Calculations on n-type carriers in orthorhombic La₂O₇SbSc in Imma with HSE06 + spin-orbit coupling yield a Seebeck coefficient S at T = 300 K and doping concentration 1e+18 cm⁻³ of -416 uV/K, a Seebeck coefficient S at T = 300 K and doping concentration 1e+19 cm⁻³ of -225 uV/K and a Seebeck coefficient S at T = 300 K and doping concentration 1e+20 cm⁻³ of -76 uV/K.